Computed values

Calculations on intermetallic La2Pt3Ag3 (space group Amm2, No. 38) with MACE-MPA-0 (machine-learned potential) yield a volume of the unit cell (Z = 2) of 344.9 Å³ and a volume per atom of 21.56 Å³.
With r2SCAN, we obtain for intermetallic MnNi6Ga (space group P-6m2, No. 187) (remark: doubtful) a volume of the unit cell of 89.39 Å³ and a number of atoms in the cell of 8.
Calculations on the silver copper vanadium telluride Ag2CuVTe4 (space group P-42m, No. 111) with HSE06 yield a volume of the unit cell (Z = 1) of 251.9 Å³ and a volume per atom of 31.49 Å³.
Calculations on CGePb6 (space group Cm, No. 8) with PBEsol yield a volume of the unit cell of 439.1 Å³, a number of atoms in the cell of 16 and a volume per atom of 27.44 Å³.
Calculations on Ge2Se5Si3 (space group Immm, No. 71) with r²SCAN+rVV10 yield a volume of the unit cell of 481.8 Å³ and a number of formula units Z of 2.
Calculations on the sodium lithium holmium chloride Na2LiHoCl6 (space group R3, No. 146) with r²SCAN+rVV10 yield a volume of the unit cell (hexagonal axes) of 711.9 Å³ and a number of atoms in the cell of 30.
Calculations on the barium yttrium indium selenide Ba2YInSe5 (space group Cmc2_1, No. 36) with r²SCAN+rVV10 yield a volume of the unit cell (Z = 4) of 1070 Å³.
Calculations on Ti3Cu2Ga (space group P4/mmm) with r2SCAN yield a volume of the unit cell of 87.19 Å³ and a number of atoms in the cell of 6.
Calculations on LiAu2Sb2 (space group I4/mmm) with PBE yield a volume of the unit cell of 257.0 Å³, a number of atoms in the cell of 10 and a volume per atom of 25.70 Å³.
Calculations on PtGaGe (space group F-43m) with MS-PBEl yield a volume of the unit cell of 210.5 Å³ and a number of formula units Z of 4.
Calculations on intermetallic LaRhBi (space group Pnma, No. 62) with PBEsol yield a volume of the unit cell (12 atoms) of 286.0 Å³.
With r²SCAN+rVV10, we obtain for the actinium nitride AcN (space group P6_3mc, No. 186) a volume of the unit cell (4 atoms) of 98.60 Å³.
With r²SCAN+SOC, we obtain for intermetallic Ru2In3Pb (space group Fmmm, No. 69) a volume of the unit cell of 517.5 Å³ and a number of formula units Z of 4.
With rev-vdW-DF2, we obtain for the tin oxide SnO (space group Pmn2_1, No. 31) a volume of the unit cell (Z = 2) of 76.20 Å³.
Calculations on Hf2CoCuSn2 (space group P-4m2) with r2SCAN yield a volume of the unit cell of 114.1 Å³ and a number of atoms in the cell of 6.
With HSE06, we obtain for KNaNbO5Sm (space group P4/nmm, No. 129) a volume of the unit cell of 267.1 Å³ and a number of formula units Z of 2.